DFT (r2SCAN) run on CaPt2Al4 [Pnma] finished: electrons per atom (filled shells, Pt 5d) = 9.1, band centre from the Fermi level (filled shells, Pt 5d) = -4.16 eV, electrons per atom (filled shells, Al 3p) = 2.2, band centre from the Fermi level (filled shells, Al 3p) = -3.44 eV
r2SCAN+rVV10 run on trigonal Rb2KAs2Cl9 [P321] finished: electrons per atom (filled shells, As 4p) = 2.3, electrons per atom (filled shells, Cl 3p) = 5.5, band centre from the valence band top (filled shells, Cl 3p) = -2.64 eV
DFT (r2SCAN) run on monoclinic Na2Li3AuO4 [C2/m] finished: electrons per atom (filled shells, Au 5d) = 8.8, band centre from the valence band top (filled shells, Au 5d) = -4.11 eV, electrons per atom (filled shells, O 2p) = 5.2, band centre from the valence band top (filled shells, O 2p) = -1.95 eV
DFT (r2SCAN) run on cubic NbMn4Ga [F-43m] finished: electrons per atom (filled shells, Nb 4d) = 4.4, band centre from the Fermi level (filled shells, Nb 4d) = -2.42 eV, electrons per atom (filled shells, Mn 3d) = 5.8, band centre from the Fermi level (filled shells, Mn 3d) = -2.40 eV, electrons per atom (filled shells, Ga 4s) = 1.2, band centre from the Fermi level (filled shells, Ga 4s) = -7.55 eV
DFT (r2SCAN) run on tetragonal LaIr2GeP [P4/nmm] finished: electrons per atom (filled shells, La 5d) = 2.3, band centre from the Fermi level (filled shells, La 5d) = -3.20 eV, electrons per atom (filled shells, La 4f) = 0.2, band centre from the Fermi level (filled shells, La 4f) = -2.23 eV, electrons per atom (filled shells, Ir 5d) = 7.9, band centre from the Fermi level (filled shells, Ir 5d) = -3.39 eV
DFT (r2SCAN) run on orthorhombic Y2InSn3 [Cmmm] finished: electrons per atom (filled shells, Sn 5s) = 1.4, band centre from the Fermi level (filled shells, Sn 5s) = -7.28 eV, electrons per atom (filled shells, Sn 5p) = 2.7, band centre from the Fermi level (filled shells, Sn 5p) = -2.67 eV
r2SCAN+rVV10 run on AlTe [R-3m] finished: electrons per atom (filled shells, Al 3p) = 1.9, electrons per atom (filled shells, Te 5s) = 1.7, band centre from the valence band top (filled shells, Te 5s) = -11.63 eV, electrons per atom (filled shells, Te 5p) = 4.3, band centre from the valence band top (filled shells, Te 5p) = -3.14 eV
r2SCAN+rVV10 run on monoclinic Cs6AuBr3F2 [C2/m] finished: electrons per atom (filled shells, Cs 5p) = 6.0, band centre from the valence band top (filled shells, Cs 5p) = -7.50 eV, electrons per atom (filled shells, Au 5d) = 9.9, band centre from the valence band top (filled shells, Au 5d) = -1.35 eV, electrons per atom (filled shells, Br 4p) = 5.8, band centre from the valence band top (filled shells, Br 4p) = -1.39 eV
r2SCAN+U+rVV10 run on NiSnF6·6H2O [R-3] finished: electrons per atom (filled shells, Ni 3d) = 8.2, band centre from the valence band top (filled shells, Ni 3d) = -1.46 eV, electrons per atom (filled shells, Sn 5s) = 0.5, band centre from the valence band top (filled shells, Sn 5s) = -7.36 eV, electrons per atom (filled shells, Sn 5p) = 0.7, band centre from the valence band top (filled shells, Sn 5p) = -4.90 eV
r2SCAN+U run on MnFeTi(PO4)3 [R3c] finished: electrons per atom (filled shells, Mn 3d) = 5.1, band centre from the valence band top (filled shells, Mn 3d) = -1.89 eV, electrons per atom (filled shells, Fe 3d) = 5.6, band centre from the valence band top (filled shells, Fe 3d) = -5.84 eV, electrons per atom (filled shells, Ti 3d) = 1.9, band centre from the valence band top (filled shells, Ti 3d) = -4.41 eV
DFT (r2SCAN) run on La2GaSbO7 [Imma] finished: electrons per atom (filled shells, La 5d) = 1.1, band centre from the valence band top (filled shells, La 5d) = -2.66 eV, electrons per atom (filled shells, La 4f) = 0.2, band centre from the valence band top (filled shells, La 4f) = -1.82 eV, electrons per atom (filled shells, Ga 4s) = 0.6, band centre from the valence band top (filled shells, Ga 4s) = -5.16 eV
DFT (r2SCAN) run on orthorhombic Ca3RhSi3 [Cmcm] finished: electrons per atom (filled shells, Rh 4d) = 8.6, band centre from the Fermi level (filled shells, Rh 4d) = -2.42 eV, electrons per atom (filled shells, Si 3p) = 3.5, band centre from the Fermi level (filled shells, Si 3p) = -2.49 eV
DFT (r2SCAN) run on orthorhombic CaTm2S4 [Pnma] finished: electrons per atom (filled shells, Tm 5d) = 1.8, electrons per atom (filled shells, S 3p) = 4.9, band centre from the valence band top (filled shells, S 3p) = -1.98 eV
DFT (r2SCAN) run on tetragonal La2Pt4Ga3Sb [P-4m2] finished: electrons per atom (filled shells, La 5d) = 2.0, band centre from the Fermi level (filled shells, La 5d) = -2.89 eV, electrons per atom (filled shells, La 4f) = 0.2, band centre from the Fermi level (filled shells, La 4f) = -2.14 eV, electrons per atom (filled shells, Pt 5d) = 9.0, band centre from the Fermi level (filled shells, Pt 5d) = -3.68 eV
DFT (r2SCAN) run on Sc4SbSe2S [P2/m] finished: electrons per atom (filled shells, Sc 3d) = 1.9, band centre from the Fermi level (filled shells, Sc 3d) = -3.11 eV, electrons per atom (filled shells, Sb 5s) = 1.5, band centre from the Fermi level (filled shells, Sb 5s) = -10.25 eV, electrons per atom (filled shells, Sb 5p) = 4.0, band centre from the Fermi level (filled shells, Sb 5p) = -3.16 eV
DFT (r2SCAN) run on hexagonal CePd2In [P63/mmc] finished: electrons per atom (filled shells, In 5s) = 1.2, band centre from the Fermi level (filled shells, In 5s) = -5.94 eV, electrons per atom (filled shells, In 5p) = 2.0, band centre from the Fermi level (filled shells, In 5p) = -2.59 eV
DFT (r2SCAN) run on rhombohedral Sc8P3Se4S [R-3m] finished: electrons per atom (filled shells, S 3p) = 4.8, band centre from the Fermi level (filled shells, S 3p) = -5.51 eV
r2SCAN+U run on triclinic Cs2PbCo3F12 [P-1] finished: electrons per atom (filled shells, Cs 5p) = 6.0, band centre from the valence band top (filled shells, Cs 5p) = -6.75 eV, electrons per atom (filled shells, Pb 6s) = 1.9, band centre from the valence band top (filled shells, Pb 6s) = -5.65 eV, electrons per atom (filled shells, Pb 6p) = 0.6, band centre from the valence band top (filled shells, Pb 6p) = -4.65 eV
DFT (r2SCAN) run on monoclinic Cs2BaCu3F12 [C2/m] finished: electrons per atom (filled shells, Cs 5p) = 6.0, band centre from the Fermi level (filled shells, Cs 5p) = -6.21 eV, electrons per atom (filled shells, Ba 5p) = 5.9, band centre from the Fermi level (filled shells, Ba 5p) = -10.43 eV, electrons per atom (filled shells, Cu 3d) = 8.8, band centre from the Fermi level (filled shells, Cu 3d) = -3.79 eV
r2SCAN+rVV10 run on BaSbTe3 [P212121] finished: electrons per atom (filled shells, Ba 5p) = 6.0, band centre from the valence band top (filled shells, Ba 5p) = -13.13 eV, electrons per atom (filled shells, Sb 5s) = 1.9, band centre from the valence band top (filled shells, Sb 5s) = -8.88 eV, electrons per atom (filled shells, Sb 5p) = 2.7, electrons per atom (filled shells, Te 5s) = 1.9
r2SCAN+U run on hexagonal Rb3CoO3 [P63/m] finished: electrons per atom (filled shells, Rb 4p) = 6.0, band centre from the valence band top (filled shells, Rb 4p) = -10.48 eV, electrons per atom (filled shells, Co 3d) = 6.9, band centre from the valence band top (filled shells, Co 3d) = -4.26 eV, electrons per atom (filled shells, O 2p) = 5.2, band centre from the valence band top (filled shells, O 2p) = -1.83 eV
DFT (r2SCAN) run on orthorhombic Pd2GeSi [Pmc21] finished: electrons per atom (filled shells, Pd 4d) = 9.2, band centre from the Fermi level (filled shells, Pd 4d) = -4.33 eV, electrons per atom (filled shells, Ge 4s) = 1.5, band centre from the Fermi level (filled shells, Ge 4s) = -9.16 eV, electrons per atom (filled shells, Ge 4p) = 2.7, band centre from the Fermi level (filled shells, Ge 4p) = -4.23 eV
DFT (r2SCAN) run on Y2CoSn3 [Cm] finished: electrons per atom (filled shells, Sn 5p) = 2.8, band centre from the Fermi level (filled shells, Sn 5p) = -2.88 eV
DFT (r2SCAN) run on orthorhombic Ca3Ag3Zn8 [Immm] finished: electrons per atom (filled shells, Ag 4d) = 9.9, band centre from the Fermi level (filled shells, Ag 4d) = -5.09 eV, electrons per atom (filled shells, Zn 3d) = 10, band centre from the Fermi level (filled shells, Zn 3d) = -7.49 eV
DFT (r2SCAN) run on FrEuO2 [P63/mmc] finished: electrons per atom (filled shells, Eu 5d) = 1.2, band centre from the valence band top (filled shells, Eu 5d) = -2.52 eV, electrons per atom (filled shells, Eu 4f) = 6.3, band centre from the valence band top (filled shells, Eu 4f) = -1.14 eV, electrons per atom (filled shells, O 2p) = 5.0, band centre from the valence band top (filled shells, O 2p) = -2.06 eV
r2SCAN+rVV10 run on tetragonal AgSn3Te4 [I4/mmm] finished: electrons per atom (filled shells, Ag 4d) = 9.9, band centre from the Fermi level (filled shells, Ag 4d) = -3.97 eV, electrons per atom (filled shells, Sn 5s) = 1.8, band centre from the Fermi level (filled shells, Sn 5s) = -6.38 eV, electrons per atom (filled shells, Sn 5p) = 2.1, electrons per atom (filled shells, Te 5s) = 1.8
r2SCAN+U run on rhombohedral Cu3(PO4)F3 [R3] finished: electrons per atom (filled shells, F 2p) = 5.7, band centre from the valence band top (filled shells, F 2p) = -3.15 eV
DFT (r2SCAN) run on MgZrAs [P4/nmm] finished: electrons per atom (filled shells, Zr 4d) = 3.3, band centre from the Fermi level (filled shells, Zr 4d) = -2.55 eV, electrons per atom (filled shells, As 4s) = 1.6, band centre from the Fermi level (filled shells, As 4s) = -11.94 eV, electrons per atom (filled shells, As 4p) = 4.0, band centre from the Fermi level (filled shells, As 4p) = -4.13 eV
r2SCAN+U run on monoclinic Ag3Ni2PtO6 [C2/m] finished: electrons per atom (filled shells, O 2p) = 5.0, band centre from the Fermi level (filled shells, O 2p) = -3.93 eV
DFT (r2SCAN) run on monoclinic Ag2Zn2Ga [C2/c] finished: electrons per atom (filled shells, Ag 4d) = 9.8, band centre from the Fermi level (filled shells, Ag 4d) = -5.52 eV, electrons per atom (filled shells, Zn 3d) = 10, band centre from the Fermi level (filled shells, Zn 3d) = -7.92 eV, electrons per atom (filled shells, Ga 4s) = 1.5, band centre from the Fermi level (filled shells, Ga 4s) = -6.71 eV
r2SCAN+U run on triclinic Nb3V(PO4)6 [P1] finished: electrons per atom (filled shells, O 2p) = 5.0, band centre from the valence band top (filled shells, O 2p) = -4.84 eV
DFT (r2SCAN) run on rhombohedral Sc4Ir2PdGa [R-3m] finished: electrons per atom (filled shells, Sc 3d) = 1.8, band centre from the Fermi level (filled shells, Sc 3d) = -2.64 eV, electrons per atom (filled shells, Ir 5d) = 8.1, band centre from the Fermi level (filled shells, Ir 5d) = -2.91 eV, electrons per atom (filled shells, Pd 4d) = 9.3, band centre from the Fermi level (filled shells, Pd 4d) = -3.75 eV